Simulation summary

CaYRh$_{2}$O$_{6}$ [Amm2], double counting: following, kelvin: 600
functional: PBEsol+DMFT at 600 K
magnetic ions' share of the states at the poorer edge of the gap by DMFT, taken as 0 if there is no gap or a wide band sets it: 0.0 %
electronic heat capacity coefficient by DMFT: 17 mJ/(mol K²)

AlB$_{2}$ [P6/mmm]
functional: PBEsol, harmonic
ratio of the lowest phonon gap's upper edge to its lower (1 if there is no gap) by PBEsol: 1
zero-point energy by PBEsol: 93.4 meV per atom
vibrational entropy at 298 K by PBEsol: 36.3 J/(mol K)
harmonic heat capacity at 298 K by PBEsol: 47.7 J/(mol K)
experimental value: standard entropy 34.73 J/(mol K) (298.15 K), heat capacity 43.64 J/(mol K) (AlB2 type)

BPS$_{4}$ [I$\bar{4}$]
functional: PBEsol
lowest optical phonon at the zone centre (negative if imaginary): 133.2 cm⁻¹
mean electronic relative permittivity: 6.615
mean linear thermal expansion coefficient at 300 K: 8.763 10⁻⁶/K
mean Grüneisen parameter at 300 K: 0.570
heat capacity at constant pressure at 300 K: 117.54 J/(mol K)
entropy at 298.15 K: 124.44 J/(mol K)

Zr$_{2}$TaB$_{6}$ [R$\bar{3}$m]
functional: PBEsol
mean linear thermal expansion coefficient at 300 K: 4.943 10⁻⁶/K
mean Grüneisen parameter at 300 K: 1.460
heat capacity at constant pressure at 300 K: 146.07 J/(mol K)
entropy at 298.15 K: 115.02 J/(mol K)

half-Heusler TiPtGe [F$\bar{4}$3m]
functional: PET-OMAD-S (machine-learned potential)
lowest optical phonon at the zone centre (negative if imaginary): 199.0 cm⁻¹
mean linear thermal expansion coefficient at 300 K: 7.400 10⁻⁶/K
mean Grüneisen parameter at 300 K: 1.566
heat capacity at constant pressure at 300 K: 70.14 J/(mol K)
entropy at 298.15 K: 93.03 J/(mol K)

B3 MgS
functional: PBEsol
mean linear thermal expansion coefficient at 300 K: 4.629 10⁻⁶/K
mean Grüneisen parameter at 300 K: 0.504
heat capacity at constant pressure at 300 K: 43.92 J/(mol K)
entropy at 298.15 K: 51.60 J/(mol K)
experimental value: MgS (Fm-3m): heat capacity 45.58 J/(mol K) (298 K); MgS (cubic, Fm-3m): linear thermal expansion coefficient 14.6 10⁻⁶/K; MgS (niningerite, Fm-3m): standard entropy 50.3 J/(mol K) (298.15 K)

Li2AgGe [F-43m]
functional: PET-OMAD-S (machine-learned potential)
lowest optical phonon at the zone centre (negative if imaginary): 141.2 cm⁻¹
mean linear thermal expansion coefficient at 300 K: 23.67 10⁻⁶/K
mean Grüneisen parameter at 300 K: 1.635
heat capacity at constant pressure at 300 K: 92.80 J/(mol K)
entropy at 298.15 K: 120.84 J/(mol K)

CaO
functional: LDA
mean linear thermal expansion coefficient at 300 K: 10.63 10⁻⁶/K
mean Grüneisen parameter at 300 K: 1.567
heat capacity at constant pressure at 300 K: 42.20 J/(mol K)
entropy at 298.15 K: 38.36 J/(mol K)
experimental value: linear thermal expansion coefficient 13 10⁻⁶/K (mean value up to 1200 C), Grüneisen parameter 1.35 (300 K), heat capacity 41.4 J/(mol K) (273 K), standard entropy 9.5 cal/(mol K) (cubic)